Calculated properties

| formula | space group | system | theory | remark | result |
|---|---|---|---|---|---|
| BaSr | P21/m | - | DFT (r2SCAN) | - | elastic stiffness constant C11 24.4 GPa; elastic stiffness constant C12 2.3 GPa; elastic stiffness constant C13 2.3 GPa; elastic stiffness constant C22 21.7 GPa; elastic stiffness constant C23 5.5 GPa; elastic stiffness constant C33 22.5 GPa |
| CsSbTeO6 | Imma, No. 74 | - | r2SCAN shifted to the HSE06 gap | - | long-wavelength index of refraction 1.86; electronic dielectric constant 3.45; n(589 nm) 1.89; long-wavelength birefringence 0.015; double refraction for 589 nm light 0.015; Abbe number V_d 29 |
| Lu2BeO4 | Fd-3m, No. 227 | - | hybrid DFT (HSE06) | - | calculated band gap 3.59 eV |
| non-crystalline La–Al–O (20 at.% La, 20 at.% Al and 60 at.% O) | - | Si dopant on an Al site (SiAl), mean over sites | hybrid DFT (HSE06) | this method failed its lab check; a learned potential made the glass; the carrier often lies away from the defect | (+1/0) CTL above the VBM 4.74 eV; (+1/0) CTL below the CBM 0.53 eV; (0/−1) CTL above the VBM 4.46 eV; (0/−1) CTL below the CBM 0.81 eV |